Bi4SnTe7 (P-3m1)
functional: vdW-DF3-opt2
net magnetic moment μ: 0.00 Bohr magnetons per atom

Ba4HfGe3O12 (P4/mmm)
functional: GGA-PBEsol
remark: doubtful
ε_s: 33.4

CdHgSTe (R3m)
functional: r²SCAN
frequency of the lowest Γ-point optical mode (negative values denote imaginary frequencies): 14.66 cm⁻¹

roquesite (CuInS₂), (1 1 0) surface plane
functional: r2SCAN+rVV10
surface energy γ: 0.66 J/m²